Computed values

formula	symmetry	theory	result
Ta3W5	Im-3m	rMS-RPBEl	unit cell volume (16 atoms) 262.6 Å³
PdSe (palladium monoselenide)	P42/mbc, No. 135	PBEsol	unit cell volume 937.0 Å³; number of formula units Z 24
tetragonal perovskite lead(II) titanate	-	LDA	unit cell volume 59.81 Å³; number of atoms in the cell 5; volume per atom 11.96 Å³
GdCl3	P63/m	PET-OMat-S (machine-learned potential)	unit cell volume 202.8 Å³; number of formula units Z 2